* orthorhombic BaAu$_{2}$SnS$_{4}$ [I222], for T = 600 K: r2SCAN+rVV10 frequency below which heat is carried (50%) 27 cm-1, frequency below which heat is carried (90%) 73 cm-1
* CrFeSb [F-43m]: r2SCAN meta-GGA interband ε2 (0.5 eV) 33, interband ε2 (0.75 eV) 14, interband ε2 (1 eV) 13, interband ε2 (1.25 eV) 10, interband ε2 (1.5 eV) 9.4, interband ε2 (2 eV) 13
* cubic Cs$_{2}$NiF$_{6}$ [Fm$\bar{3}$m]: r2SCAN+U shear modulus 7.6 GPa, Young's modulus 20.1 GPa, Poisson ratio 0.33, density 4.14 g/cm³, hydrostatic bulk modulus 19.6 GPa, universal anisotropy index 0.00
* tetragonal Ag$_{2}$GaBS$_{4}$ [I$\bar{4}$]: r2SCAN meta-GGA nearest neighbours (B–S) 1.94 Å, nearest neighbours (Ga–S) 2.29 Å, nearest neighbours (Ag–S) 2.52 Å
* monoclinic FeCr$_{2}$Se$_{4}$ [C2/m]: r2SCAN meta-GGA bulk modulus 65 GPa
* orthorhombic Ag$_{2}$ClF$_{2}$ [Fddd]: r2SCAN shifted to the HSE06 gap refractive index at long wavelengths 3.31, electronic permittivity 11.0, birefringence at long wavelengths 2.463, birefringence at 589 nm 0.495, onset of direct absorption at 1 per μm 0.96 eV
* ZnTiO3 [P21/c]: r2SCANh electronic permittivity 5.10, lowest optical vibration at Γ 79 cm⁻¹, highest vibration at Γ, with the longitudinal shift 786 cm⁻¹
* monoclinic Ti$_{3}$SnO$_{8}$ [P2], holes: r2SCAN+SOC Seebeck coefficient at 900 K (doping 1e+18 per cm³) 875 μV/K, Seebeck coefficient at 900 K (doping 1e+19 per cm³) 677 μV/K, Seebeck coefficient at 900 K (doping 1e+20 per cm³) 479 μV/K, Seebeck coefficient at 900 K (doping 1e+21 per cm³) 284 μV/K
* ZnTcF6 [R-3]: r2SCAN meta-GGA energy above hull 0.0 meV/atom, cohesive energy 4.15 eV/atom, density 4.48 g/cm³
* Hf4Fe3Ni [Pmmm]: r2SCAN meta-GGA mean Bader basin volume (Hf) 14.0 Å³, mean Bader basin volume (Fe) 17.2 Å³, mean Bader basin volume (Ni) 17.4 Å³
* ZrSiTe contact to single-layer ZrS$_{2}$: r2SCAN+rVV10 unrelaxed work of separation 0.260 J/m², spacing 3.44 Å, work function of the contact 4.90 eV, change of vacuum level on adding the sheet 0.433 eV
* Mg2Co2Pb [P4/mbm]: DFT (PBEsol) density 7.332 g/cm³, mean distance to the nearest neighbour 2.508 Å, lattice constant a 6.406 Å, lattice constant c 4.124 Å, mean distance from the Pb site to its 4 nearest neighbours 2.539 Å